First-principles data

We ran DFT (r2SCAN) on LaPtAuGa2 (P4/nmm) and found that its average atomic basin volume of lanthanum from Bader analysis is 21.8 Å3, its average atomic basin volume of platinum from Bader analysis is 23.2 Å3, its average atomic basin volume of gold from Bader analysis is 26.1 Å3 and its average atomic basin volume of gallium from Bader analysis is 14.9 Å3.

When a tetragonal Ti5Te4(110)/tetragonal Ba2ZrO4(110) Schottky contact is calculated with r²SCAN+rVV10 with HSE06 band edges (remark: this method failed a lab check: a barrier's change between two metals on one substrate), the Schottky barrier Φn is 0.234 eV and the Schottky barrier Φp is 4.38 eV.

We ran DFT (r2SCAN) on Ba2InSn6 (P-3m1) and found that its K0 is 39 GPa.

When the (010) surface of Zr2ZnSi (Amm2) (5.7 Å film) is calculated with DFT (PBEsol), the DOS near EF (about ±0.2 eV) is 1.086 states/eV per atom.

We ran vdW-DF2 on Ba2AuBi (Fm-3m) and found that its mean atomic volume is 40 Å³/atom.

When Ba2MnNbO6 (I4/mmm) is calculated with hybrid DFT (HSE06), the largest unsigned sphere-projected magnetic moment among manganese sites is 3.33 μ_B.

When scheelite HoVO4 is calculated with DFT (r2SCAN), the mh (∥ ab) is 2.2 mₑ and the c-axis hole mass mh,c is 10 mₑ.

We ran TASK on substitutional Bi on the Rh site in CuRhF6 (R-3) (1 in every 4 substituted) and found that its net spin magnetization integrated over the cell is 8 μ_B and its maximum spin magnetic moment on a single atom is 0.932 μ_B.